DFT results

ScRh2Si in Cmcm was studied in DFT-r2SCAN (remark: metallic, and in good metals electrons carry most of the heat), where its Pugh's ductility index (B/G) equals 2.32, its longitudinal speed of sound equals 6.03 km/s, its transverse acoustic velocity equals 3.15 km/s, its mean sound velocity v<sub>m</sub> equals 3.53 km/s, its Debye temp. equals 427 K and its theoretical minimum κ<sub>L</sub> equals 1.1 W/m-K.
Ba<sub>2</sub>CaMg<sub>2</sub>O<sub>16</sub>Si<sub>4</sub>Sr<sub>3</sub> in P3m1, #156 was studied in DFT-r2SCAN, where its Pugh's ductility index (B/G) equals 1.69, its longitudinal speed of sound equals 6.60 km/s, its transverse acoustic velocity equals 3.80 km/s, its mean sound velocity v<sub>m</sub> equals 4.22 km/s, its Debye temp. equals 535 K and its theoretical minimum κ<sub>L</sub> equals 1.4 W/m-K.
Al<sub>5</sub>Cu<sub>2</sub>La in Immm, #71 was studied in DFT-r2SCAN (remark: metallic, and in good metals electrons carry most of the heat), where its Pugh's ductility index (B/G) equals 1.43, its longitudinal speed of sound equals 6.24 km/s, its transverse acoustic velocity equals 3.75 km/s, its mean sound velocity v<sub>m</sub> equals 4.15 km/s, its Debye temp. equals 476 K and its theoretical minimum κ<sub>L</sub> equals 1.1 W/m-K.
scheelite-type YVO4 in I41/a was studied in DFT-r2SCAN, where its Pugh's ductility index (B/G) equals 2.41, its longitudinal speed of sound equals 7.10 km/s, its transverse acoustic velocity equals 3.67 km/s, its mean sound velocity v<sub>m</sub> equals 4.11 km/s, its Debye temp. equals 537 K and its theoretical minimum κ<sub>L</sub> equals 1.6 W/m-K.
C<sub>10</sub>H<sub>15</sub>ClN<sub>4</sub>O<sub>2</sub>S in P-1, #2 was studied in r²SCAN+rVV10, where its Pugh's ductility index (B/G) equals 3.28, its longitudinal speed of sound equals 3.53 km/s, its transverse acoustic velocity equals 1.65 km/s, its mean sound velocity v<sub>m</sub> equals 1.85 km/s, its Debye temp. equals 260 K and its theoretical minimum κ<sub>L</sub> equals 0.84 W/m-K.
Within DFT-r2SCAN, La2Ag2Sn in Immm (remark: metallic, and in good metals electrons carry most of the heat) is found to have a Pugh's ductility index (B/G) of 3.27, a longitudinal speed of sound of 3.46 km/s, a transverse acoustic velocity of 1.61 km/s, a mean sound velocity v<sub>m</sub> of 1.82 km/s, a Debye temp. of 181 K and a theoretical minimum κ<sub>L</sub> of 0.42 W/m-K.
Within r²SCAN+rVV10, AsCa<sub>2</sub>OSbSr<sub>2</sub> in I4mm, #107 is found to have a Pugh's ductility index (B/G) of 1.38, a longitudinal speed of sound of 4.96 km/s, a transverse acoustic velocity of 3.01 km/s, a mean sound velocity v<sub>m</sub> of 3.33 km/s, a Debye temp. of 335 K and a theoretical minimum κ<sub>L</sub> of 0.70 W/m-K.
Within r²SCAN+U, GaO<sub>8</sub>V<sub>3</sub> in Cm, #8 is found to have a Pugh's ductility index (B/G) of 2.39, a longitudinal speed of sound of 7.37 km/s, a transverse acoustic velocity of 3.82 km/s, a mean sound velocity v<sub>m</sub> of 4.28 km/s, a Debye temp. of 566 K and a theoretical minimum κ<sub>L</sub> of 1.7 W/m-K.